According to GGA-PBEsol, AgNaVF6 (F-43m, No. 216) has an average volume per atom of 16.3 Å³/atom. At the r2SCAN+rVV10 level, Rb3ScSb2Te6 (C2/m, No. 12) shows a Rb 4p electron count per atom (filled states) of 6.0, a band center ε_4p − E_VBM of occupied Rb states of -11.52 eV, a Sc 3d electron count per atom (filled states) of 1.6, a band center ε_3d − E_VBM of occupied Sc states of -1.78 eV, a Sb 5s electron count per atom (filled states) of 2.0 and a band center ε_5s − E_VBM of occupied Sb states of -8.37 eV. At the r2SCAN+rVV10 level, a (001)-oriented surface of Cu16Cd7CoSn8Te16S16 (Fmm2, No. 42) shows a γ_surf of 0.65 J m-2. At the r2SCAN+rVV10 level, the ζ-Fe2N-type V2C(110)/rhombohedral SbI3(10-11) interface (remark: this method failed a lab check: work of separation) shows an interfacial work of separation of 2.80 J m-2. According to r²SCAN, a (001)-oriented surface of Ba5SrAu5 (C2/m, No. 12) (top layer half a layer of Ba, then BaAu) has a work function Φ of 2.38 eV. At the r2SCAN+rVV10 with HSE06 band edges level, the cubic ZnS(110)/orthorhombic Si2N2O(110) heterojunction shows a valence band lineup (ZnS measured from Si2N2O) of 0.264 eV and a conduction band lineup (ZnS measured from Si2N2O) of -2.98 eV. According to r2SCAN + SOC, conduction electrons in MgHgCd2S4 (I-42m, No. 121) has a (PF/τ)_max (300 K) of 1.7 ×10¹⁰ W/(m K² s), a (PF/τ)_max (600 K) of 4.7 ×10¹⁰ W/(m K² s) and a (PF/τ)_max (900 K) of 8.4 ×10¹⁰ W/(m K² s). According to HSE06, C3H3O3F4 (C2/c, No. 15) has a calculated band gap Eg of 6.65 eV. At the r²SCAN level, SrRh4As2 (P42/mnm, No. 136) shows an average Sr Bader charge of 1.37 e, an average Rh Bader charge of -0.23 e and an average As Bader charge of -0.23 e. At the r²SCAN level, a (510)-oriented surface of monoclinic FeGe shows a γ_surf of 1.28 J m-2. At the GGA-PBEsol level, AuCu2In (I-4m2, No. 119) shows an average volume per atom of 15.1 Å³/atom. At the r2SCAN with HSE06 band edges level, Mn on Al's site in CaAl2SiO6 (Cc) (site 4a at 0.3 0.4 0.97) (remark: further charges may be stable) shows a zero-phonon transition energy for electron capture by the q = +1 defect of 3.59 eV, a relaxation energy for electron capture in charge state +1 of 1.30 eV, a ⟨ħω⟩ (e⁻ capture, initial q = +1) of 94 meV, a Huang–Rhys factor S (lower bound, electron capture, q = +1) of 13.9, a classical energy barrier to non-radiative electron capture by the defect in charge state +1 of 1.00 eV and a free-to-bound emission peak (radiative electron capture, initial q = +1) of 2.29 eV.